At the DFT (PBE) level, Th3Sn intermetallic [No. 223] shows a magnetic moment of 0.00 μB per formula unit.
According to r2SCAN meta-GGA, Li3SrPd [I4mm] has a total magnetic moment of 0.00 μB/formula unit.
At the r2SCAN+U level, the potassium copper oxide K5Cu3O4 [No. 63] shows a magnetic moment of 0.00 μB per formula unit.
At the DFT (PBE) level, NiAs-type BiPt shows a magnetic moment of 0.00 μB per formula unit.
According to DFT (PBEsol), U2Ni2In intermetallic [No. 127] (remark: other calculations of this phase find no net moment) has a magnetic moment per formula unit of 2.20 μB.
At the r2SCAN meta-GGA level, V2CoRu intermetallic [No. 123] (remark: another spin order may be lower) shows a magnetic moment of 2.70 μB per formula unit.
According to r2SCAN meta-GGA, Mg2Zn3Ga intermetallic [No. 194] has a magnetic moment of 0.00 μB/formula unit.
According to WC, the silver iron germanide Ag2Fe3Ge [No. 166] (remark: not the ground state) has a magnetic moment of 7.17 μB/formula unit.
According to r2SCAN meta-GGA, NaSrNiO3 [Cmce] has a total magnetic moment per formula unit of 0.00 μB.
According to DFT (PBE), SmScAs [P4/nmm] (remark: 4f moments left out) has a magnetic moment per formula unit of 0.00 μB.
At the optB88-vdW level, V2Hf3S2Se8 [No. 156] (remark: another spin order may be lower) shows a magnetic moment of 2.13 μB/formula unit.
According to r2SCAN meta-GGA, the potassium lanthanum copper antimonide KLaCu2Sb2 [No. 164] has a total spin moment of 0.00 μB/formula unit.
At the r2SCAN meta-GGA level, the titanium copper oxide Ti3Cu2O [No. 213] shows a magnetic moment of 0.00 μB/formula unit.
At the DFT (PBEsol) level, Ru2Fe4CoNi5 [I4mm] (remark: another spin order may be lower) shows a net magnetic moment of 14.61 μB per formula unit.
According to r2SCAN meta-GGA, the yttrium rhodium silicide YRh3Si2 [No. 74] has a total magnetic moment of 0.00 μB per formula unit.
According to DFT (PBE), NiPd intermetallic [No. 166] has a total magnetic moment of 1.04 μB per formula unit.
According to rVV10, the iron bromide FeBr3 [No. 148] (remark: not the ground state) has a total spin moment per formula unit of 4.97 μB.
At the r2SCAN meta-GGA level, the yttrium beryllium silicide Y2BeSi3 [No. 191] shows a net magnetic moment of 0.00 μB per formula unit.
At the DFT (PBEsol) level, MnScBC [No. 99] (remark: another spin order may be lower) shows a total magnetization of 1.25 μB per formula unit.
At the r2SCAN meta-GGA level, CuAgBaGeS4 [No. 5] shows a total magnetic moment per formula unit of 0.00 μB.
At the r2SCAN+U level, AlMn2O2F3 [No. 2] shows a net magnetic moment of 0.00 μB per formula unit.
At the r2SCAN+rVV10 level, Nb2CN [No. 187] shows a magnetic moment of 0.14 μB per formula unit.
At the r2SCAN+rVV10 level, AuAg2Ge5P6 [No. 121] shows a total spin moment of 0.00 μB/formula unit.
At the r2SCAN meta-GGA level, the sodium lithium cobalt oxide Na4Li2Co3O6 [No. 15] shows a total magnetic moment of 0.00 μB/formula unit.
According to PBE+U, FeNi3Ge2O8 [P21/c] has a total spin moment of 0.00 μB per formula unit.
According to r2SCAN+rVV10, the platinum germanide Pt2Ge3 [No. 62] has a total magnetic moment of 0.00 μB/formula unit.
At the r2SCAN meta-GGA level, Gd5Ag2Au8In5 intermetallic [No. 139] shows a net moment of 21.64 μB/formula unit.
At the DFT-LDA level, CoRu intermetallic [No. 194] (remark: other calculations of this phase find no net moment) shows a total spin moment of 1.13 μB per formula unit.
According to PBE+U, the lithium thallium manganese oxide LiTlMn4O10 [No. 6] (remark: another spin order may be lower) has a magnetic moment of 12.0 μB/formula unit.
At the HSE06 hybrid DFT level, fluorite-type MgF2 shows a net moment of 0.00 μB/formula unit.
At the r2SCAN meta-GGA level, Gd3RuO7 [Cmcm] shows a magnetic moment per formula unit of 0.00 μB.
At the LAK level, β-AuTi3 [No. 223] shows a magnetic moment per formula unit of 0.00 μB.